Formula	Symmetry	Case	Theory	Remark	Result
Ge8Se7S	P-1	Co on Ge's site, site 2i at 0.33 0.73 0.63	hybrid DFT (HSE06)	-	transition level above valence band (0/-1) 0.95 eV; transition level below conduction band (0/-1) 0.48 eV
Pd5 Sn1 Y1	P4/mmm	-	DFT (r2SCAN)	-	states at the Fermi level 0.18 per eV per atom
Ag2 Ge1 Te4 Zn1	I$\bar{4}$	-	r2SCAN+rVV10	-	rms displacement along one axis at 298 K (Ag) 0.176 Å; rms displacement along one axis at 298 K (Zn) 0.145 Å; rms displacement along one axis at 298 K (Ge) 0.115 Å; rms displacement along one axis at 298 K (Te) 0.131 Å
Cr2 Te4 Ti1	C2/m	-	hybrid DFT (HSE06)	-	calculated band gap 0.00 eV
C(110) [Fd$\bar{3}$m] with a GeO$_2$(01$\bar{1}$1) [P3$_1$21] overlayer, coincidence cell 2	-	-	r2SCAN+rVV10	-	shortest distance across 1.41 Å
Hf2 Pt4 Sb4 Zr1	I$\bar{4}$2m	at 600 K	DFT (r2SCAN)	-	median free path (heat carriers) 47 nm; median speed (heat carriers) 2.0 km/s; median lifetime (heat carriers) 18 ps
As4 Ga4 Hg1 Se1	R3m	C dopant on an As site (C$_{As}$), site 3a at 0 0 0.85	r2SCAN+rVV10 with HSE06 band edges	-	transition level above valence band (0/-1) 0.02 eV; transition level below conduction band (0/-1) 0.96 eV
Mn1 Ni1 O8 Se2(10$\bar{1}$1) surface	P$\bar{3}$m1	terminated by half a layer of Ni, with 2 O beneath	r2SCAN+U	-	surface energy 0.27 J/m2
S1 Se5 Sn2 V1	Cm	-	r2SCAN+D3(BJ)	-	density 5.475 g/cm³; mean distance to the nearest neighbour 2.568 Å; lattice constant a 13.77 Å; lattice constant b 3.678 Å; lattice constant c 8.832 Å; β of the conventional cell 104.1 °
AgCo3Al4	P4/mmm	-	MACE-MPA-0 (machine-learned potential)	-	lowest optical phonon at the zone centre (negative if imaginary) 62.67 cm⁻¹
Ag2Cu3Al2	R3m	neutral C interstitial, 28-atom cell, from the pure elements	BEEF-vdW	doubtful: it includes the strain energy of another functional's geometry	formation energy 2.30 eV
Rh1 Sb5 Ti10	I422	-	DFT (r2SCAN)	-	density 6.84 g/cm³; energy above competing phases 8 meV/atom; cohesive energy 4.66 eV/atom; states at Fermi level 0.71 per eV per atom
Bi1 Br6 Cd1 K1	P$\bar{3}$1c	-	r2SCAN+rVV10	-	nearest neighbours (Cd–Br) 2.78 Å; nearest neighbours (Bi–Br) 2.87 Å; nearest neighbours (K–Br) 3.23 Å
C1 Hf4 N2	I$\bar{4}$m2	-	HSEsol	-	volume 13.3 Å³/atom
Co4 Nb1 Ni1	F$\bar{4}$3m	-	DFT (r2SCAN)	-	net magnetic moment 1.04 μB/atom
Pt1 S5 Se1 Sn2	Cm	-	HSE06+D3(BJ)	-	calculated smallest direct gap 2.020 eV; hole mass (harmonic mean over directions) 1.089 m_e